Computed values

CaPb2TeO6 in C2/c
functional: r²SCAN
density: 7.84 g/cm^3
cohesive energy per atom: 4.43 eV per atom
observed: CaPb2TeO6 (monoclinic): density 7.888 g/cm³ (X-ray density)

RbScCl3 in P63/mmc
functional: r2SCAN+rVV10
density: 3.00 g/cm^3
decomposition energy ΔE_d (compound minus competing phases): 11 meV/atom
cohesive energy per atom: 4.11 eV per atom
N(E_F): 0.34 per eV per atom